First-principles data

CeNi3Zn2 (space group P6/mmm, #191) by r2SCAN+rVV10 → density 8.45 g/cm³, energy above competing phases 38 meV/atom, cohesive energy 4.05 eV/atom
KAlSe2 (space group I4/mcm, #140) by r2SCAN meta-GGA → density 3.55 g/cm³, cohesive energy 3.70 eV/atom
CrNbSe4 (space group P-6m2, #187) by r2SCAN+rVV10 → density 5.91 g/cm³
amorphous Ge25Si8Te40.9Se26.1 by a learned potential → density 4.635 g/cm³, number density 29.949 atoms/nm³, mean coordination 2.697
Na2ThI4Cl2 (space group P42/mnm, #136) by r2SCAN+rVV10 → density 4.21 g/cm³, energy above competing phases 71 meV/atom, cohesive energy 3.59 eV/atom
Ta2TeS2 (space group P21/m, #11) by r2SCAN meta-GGA → density 8.83 g/cm³, energy above competing phases 45 meV/atom, cohesive energy 5.72 eV/atom, states at Fermi level 0.38 per eV per atom
YMgIn3SnN6 (space group P21, #4) by r2SCAN meta-GGA → density 5.92 g/cm³, energy above competing phases 52 meV/atom, cohesive energy 4.24 eV/atom
Ca5MgFe4(CO2)2(CO3)12 (space group P-1, #2) by r2SCAN+U → density 2.77 g/cm³, energy above competing phases 14 meV/atom
CuZn2O3 (space group C2/c) by r2SCAN meta-GGA → density 6.06 g/cm³, energy above competing phases 138 meV/atom, cohesive energy 3.77 eV/atom
Nb0.72Ti0.12Bi0.09Zr0.07O2.315 glass by r2SCAN+rVV10 (remark: a learned potential made the glass) → density 4.639 g/cm³, Young's modulus 69.560 GPa, mean coordination of the cations 5.567, mean bond length 2.002 Å, formation energy -2.843 eV/atom
L11 PdAg by r2SCAN meta-GGA → density 11.15 g/cm³, energy above competing phases -8 meV/atom, cohesive energy 3.56 eV/atom, states at Fermi level 0.48 per eV per atom
Ba2Ta6O15(TeO3)2 (space group C2/m, #12) by r2SCAN meta-GGA → density 7.12 g/cm³
SrYSnSb3 (space group P3m1, #156) by r2SCAN meta-GGA → density 5.62 g/cm³, energy above competing phases 49 meV/atom, cohesive energy 3.63 eV/atom, states at Fermi level 0.21 per eV per atom
ordered TiSe1.5Te0.5 (space group P-6m2, #187) by r2SCAN+rVV10 → density 5.397 g/cm³, mean distance to the nearest neighbour 2.626 Å, lattice constant a 3.547 Å, lattice constant c 25.99 Å, mean distance from the Ti site to its 6 nearest neighbours 2.627 Å
GaAl2As3 (space group P3m1, #156) by r2SCAN meta-GGA → density 4.222 g/cm³, mean distance to the nearest neighbour 2.456 Å, lattice constant a 4.013 Å, lattice constant c 9.825 Å, mean distance from the Ga site to its 4 nearest neighbours 2.459 Å
Pb3TiO6 (space group Cmc21, #36) by r2SCAN+rVV10 → density 8.36 g/cm³, energy above competing phases 113 meV/atom, cohesive energy 4.90 eV/atom
V4(BO4)(PO4) (space group F-43m, #216) by r2SCAN+U → density 4.78 g/cm³, energy above competing phases 141 meV/atom
orthorhombic inverse perovskite Ca3SiO (space group Pnma, #62) by r2SCAN meta-GGA → density 2.63 g/cm³, energy above competing phases -26 meV/atom, cohesive energy 4.39 eV/atom
Ca4Cu8PbGeAs6 (space group I-42m, #121) by r2SCAN meta-GGA → density 6.399 g/cm³, mean distance to the nearest neighbour 2.581 Å, lattice constant a 5.895 Å, lattice constant c 20.88 Å, mean distance from the Pb site to its 4 nearest neighbours 2.691 Å
amorphous Si64Y30Ti6 oxide by a learned potential → density 3.176 g/cm³, number density 70.706 atoms/nm³, mean coordination of the cations 4.798
Cu3Pt2RhTe6 (space group P-31m, #162) by r2SCAN+D4 → density 9.38 g/cm³, energy above competing phases 203 meV/atom, states at Fermi level 0.34 per eV per atom
ordered Mg0.25Hg0.5Zn0.25Te (space group R3m, #160), R3m ordering, 10% unlike pairs by HSE06 hybrid DFT → density 6.235 g/cm³, mean distance to the nearest neighbour 2.762 Å, lattice constant a 4.552 Å, lattice constant c 89.16 Å
tsumoite (BiTe) by r2SCAN+rVV10 → density 8.00 g/cm³, energy above competing phases 4 meV/atom, cohesive energy 2.75 eV/atom, states at Fermi level 0.02 per eV per atom [experiment: density 8.16 g/cm³ (tsumoite, measured specific gravity)]
Ta0.44Ti0.3Si0.21La0.05O2.195 glass by r2SCAN+rVV10 (remark: a learned potential made the glass) → density 5.58 g/cm³
Al5As4Sb (space group R-3m) by r2SCAN meta-GGA → density 4.789 g/cm³, mean distance to the nearest neighbour 2.617 Å, lattice constant a 3.747 Å, lattice constant c 47.60 Å, mean distance from the Al site to its 6 nearest neighbours 2.688 Å
Ca2MgFeO6 (space group C2/m, #12) by r2SCAN+U → density 3.92 g/cm³
Ba2Au4SnBi3 (space group P-4m2, #115) by r2SCAN+rVV10 → density 10.8 g/cm³
In0.63Ga0.29Sn0.08O1.54 glass by r2SCAN+rVV10 (remark: a learned potential made the glass) → density 6.44 g/cm³
AgAl2F7 (space group Imma, #74) by r2SCAN meta-GGA → density 4.01 g/cm³, energy above competing phases 27 meV/atom, cohesive energy 4.93 eV/atom
NaTa3N5 (space group Cmcm) by r2SCAN meta-GGA → density 9.98 g/cm³, energy above competing phases 42 meV/atom, cohesive energy 6.60 eV/atom, states at Fermi level 0.26 per eV per atom
SnGeMoO6 (space group P42nm, #102) by r2SCAN meta-GGA → density 6.46 g/cm³
Mn6RhPt (space group P4/mmm, #123) by r2SCAN meta-GGA → density 9.18 g/cm³, energy above competing phases 14 meV/atom, cohesive energy 4.20 eV/atom, states at Fermi level 0.38 per eV per atom